DFT-r2SCAN gives Ce2SmY3N6 [C2/m, no. 12] an energy above hull (E_hull) of 11 meV/atom, a DOS(E_F) of 0.34 per eV per atom, a bare Sommerfeld coefficient of 9.7 mJ/(mol K²), a density of 7.00 g/cm3 and a total magnetization excluding the 4f moments of samarium of 0.00 μB per formula unit. DFT-r2SCAN predicts that Sc3InC2 [P6_3/mmc, no. 194] has an energy above hull (E_hull) of 80 meV/atom, an energy of cohesion of 5.55 eV per atom, a DOS(E_F) of 0.27 per eV per atom, a bare Sommerfeld coefficient of 3.90 mJ/(mol K²) and a density of 4.40 g/cm3. r²SCAN+rVV10 gives KRh2Se4 [P2/m, no. 10] an energy above hull (E_hull) of 72 meV/atom, an energy of cohesion of 4.00 eV per atom, a DOS(E_F) of 0.78 per eV per atom, a bare Sommerfeld coefficient of 12.88 mJ/(mol K²) and a density of 5.30 g/cm3. DFT-r2SCAN gives Sr2Pt4In3Ge [P-4m2, no. 115] an energy above hull (E_hull) of 67 meV/atom, an energy of cohesion of 4.51 eV per atom, a DOS(E_F) of 0.42 per eV per atom, a bare Sommerfeld coefficient of 9.8 mJ/(mol K²), a density of 10.07 g/cm3 and a ΔE_f with SOC of -0.737 eV per atom. DFT-r2SCAN predicts that TiCrRhZn [F-43m, no. 216] has an energy above hull (E_hull) of 37 meV/atom, an energy of cohesion of 4.23 eV per atom, a DOS(E_F) of 0.06 per eV per atom, a bare Sommerfeld coefficient of 0.52 mJ/(mol K²) and a density of 7.91 g/cm3. DFT-r2SCAN predicts that Ti4VZn [C2/m, no. 12] has an energy above hull (E_hull) of 17 meV/atom, an energy of cohesion of 4.22 eV per atom, a DOS(E_F) of 0.71 per eV per atom, a bare Sommerfeld coefficient of 10.08 mJ/(mol K²) and a density of 5.22 g/cm3. DFT-r2SCAN predicts that LaPdAu2 [Cmcm, no. 63] has an energy above hull (E_hull) of 0.0 meV/atom, an energy of cohesion of 4.53 eV per atom, a DOS(E_F) of 0.33 per eV per atom, a bare Sommerfeld coefficient of 3.12 mJ/(mol K²), a density of 12.44 g/cm3 and a ΔE_f with SOC of -0.819 eV per atom. r²SCAN+rVV10 predicts that La7BiSb2N2 [I4/mmm] has an energy above hull (E_hull) of 49 meV/atom, an energy of cohesion of 5.22 eV per atom, a DOS(E_F) of 0.84 per eV per atom, a bare Sommerfeld coefficient of 23.9 mJ/(mol K²), a density of 7.17 g/cm3 and a ΔE_f with SOC of -1.265 eV per atom.